Compound  Space group  System  Theory  Direction-averaged surface stress (tensile positive) [N/m]
orthorhombic tin(II) selenide(0 1 1) surface  Pnma, #62  outermost layer Sn, subsurface Se  r2SCAN+rVV10  0.2
Nb1 Si1(0 1 0) surface  Cmcm, #63  outermost layer Nb, subsurface Si  DFT-r2SCAN  4.6
Sr3CrN3  P63/m  (10-11) surface, ending in Sr over Sr and N  DFT-r2SCAN  -0.1
Mg2HgZn2Se5  I-4m2  (100) surface, ending in Mg2HgZn2Se5 over Mg2HgZn2Se5  r2SCAN+rVV10  0.3
B2 Ir3 Y1(0001) surface  P6/mmm, #191  outermost layer a half layer of YB₂, subsurface 3 Ir  DFT-r2SCAN  -1.2
Ge4 La3 Ni2(0 1 0) surface  C2/m, #12  outermost layer Ge4 La3 Ni2, subsurface Ge4 La3 Ni2  DFT-r2SCAN  0.7
SnGeTe2  Pm  (010) surface, ending in half a plane of GeTe over SnTe  r2SCAN+rVV10  0.2
Li3LaAs2  P-3m1  (0001) surface, ending in half a plane of Li over Li and As  DFT-r2SCAN  0.2
Co1 Ga4(0001) surface  R3̄m, #166  outermost layer Ga, subsurface Ga and Co  DFT-r2SCAN  -0.3
SeS  Fddd  (133) surface, ending in SeS over SeS and SeS  r2SCAN+rVV10  0.1
Fe1 P1 Se1(1 0 0) surface  P2₁/c, #14  outermost layer Se, subsurface Fe  DFT-r2SCAN  1.0
dicobalt arsenide(0 1 0) surface  Amm2, #38  outermost layer Co, subsurface As  DFT-r2SCAN  2.8
BiRhGeO6  P-31c  (10-10) surface, ending in Ge (out of RhGe) over half a plane of O, half a plane of O, Rh (out of RhGe) and Bi2O4  DFT-r2SCAN  0.0
lacunar spinel GaTa₄Se₈(1 0 0) surface  -  outermost layer 4 Se, subsurface 2 Ta  DFT-r2SCAN  1.0
BaGa2Sb2  Pnma  (011) surface, ending in Sb over Ga  r2SCAN+rVV10  1.1
Ca2 Pd1 Pt1 Sn4(0 1 0) surface  Amm2, #38  outermost layer Ca2 Pd1 Pt1 Sn4, subsurface Ca2 Pd1 Pt1 Sn4  DFT-r2SCAN  1.8
Ni2Co3O8  C2/m  (100) surface, ending in Ni over 2 O  DFT-r2SCAN  -0.8
Mo1 Si1(1 1 0) surface  P4/nmm, #129  outermost layer Mo1 Si1, subsurface Mo1 Si1  DFT-r2SCAN  3.2
BaHf4S8  R-3m  (0001) surface, ending in half a plane of Ba over 4 S  r2SCAN+rVV10  -0.2
Cr1 Ir3(1 1 1) surface  Pm3̄m, #221  outermost layer Cr1 Ir3, subsurface Cr1 Ir3  DFT-r2SCAN  2.4
Ni5 Pt3(2 2 1) surface  Cmmm, #65  outermost layer Ni5 Pt3, subsurface Ni5 Pt3  DFT-r2SCAN  2.3
Ca4 Ge4 In1(0 0 1) surface  C2/c, #15  outermost layer a half layer of In, subsurface Ca  DFT-r2SCAN  0.5
silicon dioxide(0 1 0) surface  C2/m, #12  outermost layer O, subsurface 2 Si  DFT-r2SCAN  0.1
molybdenum disilicide(0 0 1) surface  Pnma, #62  outermost layer Mo, subsurface Si  DFT-r2SCAN  0.6
GeTe2  C2/c  (110) surface, ending in Te over Te and 2 Ge  r2SCAN+rVV10  -0.2
Ba6 Ga5 O1(0001) surface  R3̄c, #167  outermost layer a half layer of O, subsurface Ga  DFT-r2SCAN  -0.1
fluorite-type PtSn2  Fm-3m  (100) surface, ending in half a plane of Pt over 2 Sn  DFT-r2SCAN  0.0
CrB-type YCo  Cmcm  (010) surface, ending in Y over Co  DFT-r2SCAN  1.7
IrGa3  P42/mnm  (111) surface, ending in Ga over half a plane of Ga and 2 Ga  DFT-r2SCAN  2.3
C40 tantalum disilicide(101̄1) surface  -  outermost layer a half layer of Si, subsurface Si  DFT-r2SCAN  2.5
Ti3P-type Ta₃Si(0 0 1) surface  -  outermost layer Ta (out of TaSi), subsurface Si (out of TaSi) and Ta  DFT-r2SCAN  2.5
Bi2 La5 Si2(1 0 0) surface  Cmce, #64  outermost layer Bi, subsurface 2 La  r2SCAN+rVV10  0.4